DFT results

| compound | symmetry | method | result |
|---|---|---|---|
| copper manganese fluoride Cu₂MnF₈ | Fmm2, orthorhombic | r2SCAN+U | average net Bader charge per Cu atom 1.51 e; average net Bader charge per Mn atom 2.28 e; average net Bader charge per F atom -0.66 e |
| ordered Mg₀.₇₅Hg₀.₂₅S | Pmn2₁, orthorhombic | r²SCAN | average net Bader charge per Mg atom 1.68 e; average net Bader charge per Hg atom 0.60 e; average net Bader charge per S atom -1.41 e |
| magnesium palladium phosphide Mg₃Pd₇P₄ | C2/m, monoclinic | r²SCAN | average net Bader charge per Mg atom 1.67 e; average net Bader charge per Pd atom -0.42 e; average net Bader charge per P atom -0.52 e |
| Ca-La-Al compound CaLaAl | R3̄m, rhombohedral | r²SCAN | average net Bader charge per Ca atom 1.19 e; average net Bader charge per La atom 0.79 e; average net Bader charge per Al atom -1.98 e |